First-principles data

lithium gallium nitride (Ia3̄, no. 206) | DFT-r2SCAN | energy above hull 0.0 meV/atom | cohesive energy 3.52 eV/atom | density 3.61 g/cm³; vs experimental value: density 3.35 g/cm³ (powder)
Nb2Pd3Se8 (Pbam), As on Se's site, site 4g at 0.03 0.84 0 | r²SCAN with HSE06 band edges | transition level above valence band (0/-1) 0.43 eV | transition level below conduction band (0/-1) 0.58 eV
CaMn2P2 (P-3m1), +0.75% uniaxial strain along [0001] | SevenNet-l3i5 (machine-learned potential) | volume 17.0 Å³ per atom
PtPd4Ni4 (I4/mmm) | DFT-HSE06 | calculated band gap 0.00 eV
Pd₅CuP (P4/mmm, no. 123) | DFT-r2SCAN | electrons per atom (filled shells, Pd 4d) 9.3 | band centre from the Fermi level (filled shells, Pd 4d) -2.88 eV | electrons per atom (filled shells, Cu 3d) 9.8 | band centre from the Fermi level (filled shells, Cu 3d) -1.95 eV | electrons per atom (filled shells, P 3p) 3.4 | band centre from the Fermi level (filled shells, P 3p) -5.51 eV
SnGeSTe (Pm) | rev-vdW-DF2 (remark: without LO-TO splitting) | highest zone-center phonon 208 cm⁻¹
PdCr₆S₈ (R3̄, no. 148) | DFT-r2SCAN | nearest neighbours (Pd–S) 2.30 Å | nearest neighbours (Cr–S) 2.32 Å
HoHSe (P6̄m2, no. 187) | DFT-r2SCAN | electrons per atom (filled shells, Ho 5d) 2.0 | electrons per atom (filled shells, H 1s) 1.2 | band centre from the valence band top (filled shells, H 1s) -3.42 eV | electrons per atom (filled shells, Se 4p) 4.6 | band centre from the valence band top (filled shells, Se 4p) -2.63 eV
CoNi₅Pt₂ (I4/mmm, no. 139) | DFT-r2SCAN | interband ε2 (0.5 eV) 85 | interband ε2 (0.75 eV) 43 | interband ε2 (1 eV) 38 | interband ε2 (1.25 eV) 39 | interband ε2 (1.5 eV) 34 | interband ε2 (2 eV) 20
I-42d CuInSe2(110) on Fd-3m Ge(110) | r²SCAN+rVV10 with HSE06 band edges (remark: this method missed its lab check) | conduction offset (film less substrate) -0.74 eV; vs experimental value: the interface of Ge with CuInSe2: conduction band offset 0.25 eV (in size, amorphous Ge on fractured CuInSe2, staggered gaps, photoemission)
Ba₄CoTaO₈ (Cmmm, no. 65) | r²SCAN+U | magnetic moment 0.00 μB per atom
KCuMnS₂ (I4̄m2, no. 119) | DFT-r2SCAN | bulk modulus 38 GPa
ordered GeS₁.₅Te₀.₅, atomically thin sheet, in-plane ε_xx = ε_yy = -0.8% | DFT-PBEsol (remark: doubtful) | work function 5.16 eV
Ba₂Zn₄GaAl₃ (P4̄m2, no. 115) | DFT-r2SCAN | shear modulus 31.4 GPa | Young's modulus 78.4 GPa | Poisson ratio 0.25 | density 5.09 g/cm³ | hydrostatic bulk modulus 51.7 GPa | universal anisotropy index 0.49
Sr₂CdIrO₆ (C2/m, no. 12) | DFT-r2SCAN | sizes of spin moments (with spin-orbit coupling, Ir) 1.10 μB | sizes of spin moments (with spin-orbit coupling, O) 0.16 μB
Sr2CoSbO6 (I4/mmm) | DFT-HSE06 | sizes of the largest moments within atomic spheres (Co) 3.06 μB | sizes of the largest moments within atomic spheres (O) 0.13 μB
BaGeSi (P2₁3, no. 198) | DFT-r2SCAN | nearest neighbours (Ge–Si) 2.50 Å | nearest neighbours (Ba–Si) 3.40 Å
PdB₂O₄ (I4̄2d, no. 122), electron carriers | r²SCAN with spin–orbit coupling (remark: The undoped crystal's own electrons and holes change the coefficient by 10 μV/K or more up to 10¹⁸ per cm³ at 900 K, and the second set's often at heavier doping and lower temperature too. Those values hang on the gap, and on giving electrons and holes the same relaxation time. r2SCAN usually makes a gap too narrow. HSE06 gives these bands a gap of 2.92 eV) | Seebeck coefficient at 300 K (doping 1e+18 per cm³) -544 μV/K | Seebeck coefficient at 300 K (doping 1e+19 per cm³) -347 μV/K | Seebeck coefficient at 300 K (doping 1e+20 per cm³) -165 μV/K | Seebeck coefficient at 300 K (doping 1e+21 per cm³) -53 μV/K
MgAu₈Al₂ (C2/m, no. 12) | DFT-r2SCAN | shear modulus 26.2 GPa | Young's modulus 73.5 GPa | Poisson ratio 0.40 | density 14.8 g/cm³ | hydrostatic bulk modulus 126 GPa | universal anisotropy index 1.1
melt-quenched amorphous Ge–Te–Se (23 at.% Ge, 38 at.% Te and 39 at.% Se) | r²SCAN+rVV10 (remark: a learned potential made the glass; this method failed its lab check; its conductivities tend to be low) | Allen-Feldman thermal conductivity at 300 K 0.130 W/(m K) | thermal diffusivity at 300 K 0.110 mm²/s
FeCo4Al (C2/m) | DFT-r2SCAN | mean Bader charge (Fe) 0.24 e | mean Bader charge (Co) -0.51 e | mean Bader charge (Al) 1.81 e
CsCdIrCl₆ (P312, no. 149), constrained to the CsMgIrCl₆ lattice | DFT-HSE06 | calculated band gap 3.96 eV
beta-manganese sulfide | B3LYP | calculated band gap 3.71 eV
HfZrO4 (Pc), Ga on Hf's site next to Y on Zr's site, an ordered alloy | DFT-HSE06 | binding energy (positive if they attract) (Ga_Hf(0) + Y_Zr(0) → Ga_Hf–Y_Zr(0)) 1.26 eV | binding energy (positive if they attract) (Ga_Hf(-1) + Y_Zr(-1) → Ga_Hf–Y_Zr(-2)) -0.06 eV
ZnWO4 (P2/c), W vacancy | r²SCAN with HSE06 band edges (remark: further charges may be stable) | transition level above valence band (-1/-2) 2.30 eV | transition level below conduction band (-1/-2) 2.09 eV
Sr2Au7Ge (P-4m2) | DFT-r2SCAN | states at the Fermi level per eV per atom of its element (Sr 4d) 0.27 | states at the Fermi level per eV per atom of its element (Au 5d) 0.083 | states at the Fermi level per eV per atom of its element (Ge 4s) 0.042 | states at the Fermi level per eV per atom of its element (Ge 4p) 0.72
Gd₂Co₂Si₃Ge₃ (C2, no. 5) | MACE-MPA-0 (machine-learned potential) | volume 16.9 Å³ per atom
ordered MgIn₀.₅Ga₂.₅ (Pbam, no. 55) | DFT-r2SCAN | electrons per atom (filled shells, In 5s) 1.2 | band centre from the Fermi level (filled shells, In 5s) -5.36 eV | electrons per atom (filled shells, In 5p) 2.1 | band centre from the Fermi level (filled shells, In 5p) -4.08 eV | electrons per atom (filled shells, Ga 4s) 1.3 | band centre from the Fermi level (filled shells, Ga 4s) -5.60 eV
NaRhSe₂ (R3̄m, no. 166) | DFT-r2SCAN | electron effective mass 0.31 electron masses
SrZn2O3 (Immm) | DFT-r2SCAN | rms displacement at 298 K (O, a) 0.095 Å | rms displacement at 298 K (O, b) 0.087 Å | rms displacement at 298 K (O, c) 0.081 Å
SrCa4Te5 (I4/mmm), holes | r²SCAN with spin–orbit coupling | highest power factor over relaxation time (300 K) 5.0 ×10¹⁰ W/(m K² s) | highest power factor over relaxation time (600 K) 12 ×10¹⁰ W/(m K² s) | highest power factor over relaxation time (900 K) 20 ×10¹⁰ W/(m K² s)
Ba₂MgFe₂B₂P₄O₁₈ (P1, no. 1) | r²SCAN+U | energy above hull 85 meV/atom | density 3.62 g/cm³